Simulation summary

Q: What does r²SCAN give for Nb<sub>2</sub>V<sub>4</sub>MoMn [Cmmm, No. 65]?
A: The unit cell volume (Z = 2) is 229.7 Å³ and the volume per atom is 14.36 Å³.

Task: estimate the PBEsol result for CaZnGe [P6<sub>3</sub>/mmc, No. 194].
Answer: unit-cell volume 125.8 Å³ and number of atoms in the cell 6

Task: estimate the r²SCAN result for CaGa<sub>2</sub>SiO<sub>6</sub> [P2<sub>1</sub>/c, No. 14].
Answer: conventional cell volume (Z = 4) 447.2 Å³ and volume per atom 11.18 Å³

Q: What does r²SCAN+rVV10 give for La<sub>3</sub>Sb [Pm-3m, No. 221]?
A: The unit cell volume (4 atoms) is 122.9 Å³ and the volume per atom is 30.72 Å³.

Q: What does LDA give for macedonite (PbTiO<sub>3</sub>)?
A: The unit-cell volume (5 atoms) is 60.53 Å³.

Q: What does PBEsol give for NbC [P6<sub>3</sub>/mmc, No. 194]?
A: The volume of the conventional unit cell is 132.0 Å³ and the number of formula units Z is 6.

Q: What does PET-OMAD-S+D3(BJ) (machine-learned potential) give for In<sub>5</sub>GaSb<sub>5</sub>As [P3m1, No. 156]?
A: The unit cell volume (12 atoms) is 376.4 Å³.

Task: estimate the r²SCAN result for Sc<sub>2</sub>AlGe<sub>2</sub> [C2/m, No. 12].
Answer: cell volume (Z = 4) 368.4 Å³

Task: estimate the r²SCAN result for TiHfIr<sub>2</sub> [P4/mmm, No. 123].
Answer: cell volume V 64.01 Å³ and number of formula units Z 1

Task: estimate the MACE-MPA-0 (machine-learned potential) result for GaZrCN [R3m].
Answer: unit cell volume (hexagonal axes, 12 atoms) 140.1 Å³

Task: estimate the PBEsol result for Cu<sub>3</sub>O<sub>2</sub>Se [P-6m2, No. 187].
Answer: unit cell volume (12 atoms) 161.0 Å³

Q: What does PBEsol give for ScAgS2 [P3m1]?
A: The volume of the unit cell (4 atoms) is 80.21 Å³.